DFT results

When tetradymite (Bi2Te2S) (space group R-3m) is calculated with vdW-DF-C09, the lowest Γ-point phonon frequency excluding acoustic modes (imaginary reported as negative) is 46.39 cm⁻¹. When MgBe2Se3 (space group Cmc21) is calculated with diffusion Monte Carlo on cohesion (with LDA's fixed nodes, against r²SCAN), the DMC correction to the cohesive energy is -0.08 eV atom⁻¹. We ran r²SCAN on Ta4MnPt5 (space group P4/mmm) and found that its magnetization M is 0.00 Bohr magnetons per atom. We ran HISS on Rb3CrO3F3 (space group R3) (remark: without LO-TO splitting) and found that its highest optical phonon frequency at Γ is 1004 cm⁻¹. We ran HSE on Hf2ZrRuN4 (space group P-6m2) and found that its theoretical band gap Eg is 0.00 eV. When NaLi2NpBr8 (space group P-1) is calculated with r²SCAN+U, the Li quadrupolar coupling constant CQ (absolute value) is 0.098 MHz and the highest zero-field quadrupole resonance frequency of the Li nuclei is 0.054 MHz. We ran PBEsol+D3(BJ) on a neutral aluminum vacancy (VAl) (next to 1 P and 3 Sb) in Al5PSb4 (space group I-4) (40-atom supercell, referenced to the pure elements) (remark: doubtful: it includes the strain energy of another functional's geometry) and found that its formation energy E_f is 2.99 eV. When Ge2Sb2S5 (space group P-3m1) is calculated with r²SCAN + spin-orbit coupling (remark: The undoped crystal's own electrons and holes change the coefficient by 10 μV/K or more up to 10²⁰ per cm³ at 300 K, up to 10²⁰ at 600 K and up to 10²¹ at 900 K, and the second set's often at heavier doping and lower temperature too. Those values, of which some even have their sign reversed, hang on the overlap, and on giving electrons and holes the same relaxation time. r2SCAN can close a real gap. HSE06 gives these bands a gap of 0.07 eV), the intrinsic Seebeck coefficient along the a axis at 300 K is -12 uV/K, the intrinsic Seebeck coefficient along the a axis at 600 K is -47 uV/K, the intrinsic Seebeck coefficient along the a axis at 900 K is -59 uV/K, the Seebeck tensor component Scc at 300 K without doping is -39 uV/K and the Seebeck tensor component Scc at 600 K without doping is -39 uV/K. We ran r²SCAN on Y3TaO7 (space group C2221) (remark: without LO-TO splitting) and found that its highest optical phonon frequency at Γ is 893 cm⁻¹. We ran r²SCAN on a neutral titanium vacancy (VTi) in Ca3Ti2O7 (space group Cmc21) (μ_Ti at the Ti-rich limit) and found that its total magnetic moment change ΔM is 0.0 Bohr magnetons. When bixbyite indium sesquioxide is calculated with r²SCAN, the D_calc is 7.04 g cm⁻³ and the cohesive energy Ec is 4.51 eV atom⁻¹. Experimentally, it has a density of 7.12 g/cm³ (bulk) and a cohesive energy of 4.46 eV per atom (heats of formation). We ran r²SCAN+D3(BJ) on In3Al3Se2Te4 (space group Cm) (+1% biaxial strain in the (001) plane) and found that its V/N is 32.6 A^3/atom. When YVMnSi2 (space group I-4m2) is calculated with r²SCAN, the ρλ product along the least favorable axis is 30.1 ×10⁻¹⁶ Ω m² and the current spin polarisation P is 2 %. When KLaSiS4 (space group P21/m) is calculated with r²SCAN and r²SCAN+rVV10 (remark: has imaginary modes), the high-frequency relative permittivity is 4.42, the index of refraction (n) is 2.10, the birefringence is 0.251, the reflectivity below the band gap is 0.126, the clamped-ion polarisability is 22.5 Å³ per formula unit and the highest longitudinal-optic (LO) polar mode frequency is 596 cm⁻¹. We ran DD-RSH-CAM on a copper vacancy (VCu) in Cu2BeSiS4 (space group I-42m) and found that its (−1/0) thermodynamic transition level above the valence band edge is 0.15 eV and its (−1/0) thermodynamic transition level below the conduction band edge is 3.14 eV. We ran r²SCAN+rVV10 on Sn3Ge2Te6 (space group R-3m) and found that its EFG Vzz (Ge) is -0.51 ×10²¹ V/m², its EFG asymmetry parameter η at the Ge site is 0.00, its Ge quadrupolar coupling constant CQ (absolute value) is 2.41 MHz and its highest zero-field quadrupole resonance frequency of the Ge nuclei is 0.401 MHz. When AlNpO3 (space group R-3c) is calculated with r²SCAN, the me* (DOS) is 2.0 m₀, the effective density of states in the conduction band at 300 K is 7e+19 cm^-3, the energy offset of the next same-spin conduction band is 0.00 eV, the mh* is 11 m₀, the hole DOS mass mdh is 11 m₀ and the valence band effective density of states Nv at 300 K is 9.4e+20 cm^-3. We ran r²SCAN on the (1 0 0) face of L-Mg2NF (terminated by Mg2NF over Mg2NF) and found that its bulk CBM minus lowest unoccupied surface-state energy is 0.53 eV and its isotropic surface stress f (tensile positive) is 3.0 N/m. When BaAu2P4 (space group I4/mmm) is calculated with BEEF-vdW, the ΔHf is -0.32 eV atom⁻¹. We ran HSE06+D3 on carbon dioxide (CO2) (space group Pbcn) (2 GPa) and found that its theoretical band gap Eg is 8.48 eV. We ran r²SCAN on YScRh (space group P21/m) and found that its density of states at the Fermi level is 1.05 per eV per atom. When K2Na2TeS (space group P4mm) is calculated with r²SCAN+rVV10, the me* (DOS) is 0.29 m₀, the effective density of states in the conduction band at 300 K is 3.9e+18 cm^-3, the energy separation between the two lowest conduction bands is 1.43 eV, the mh* is 1.3 m₀, the hole DOS mass mdh is 10 m₀ and the valence band effective density of states Nv at 300 K is 8.2e+20 cm^-3. We ran r²SCAN+rVV10 on copper metasilicate (CuSiO3) (space group Pmma) and found that its C44 is 20.0 GPa, its C55 is 20.2 GPa and its C66 is 58.8 GPa. When Na2Mn3PuS6 (space group C2/m) is calculated with r²SCAN, the ΔE_hull is 29 meV atom⁻¹, the cohesive energy Ec is 4.11 eV atom⁻¹, the D_calc is 4.61 g cm⁻³ and the spin-orbit-corrected formation energy per atom is -1.383 eV atom⁻¹.